Simulation summary

Task: estimate the r2SCAN meta-GGA result for AlB2N2P in I-4m2 (at 20 GPa) (remark: doubtful: two programs disagree under PBEsol).
Answer: κL along the c axis at 300 K 127.2 W/(m K)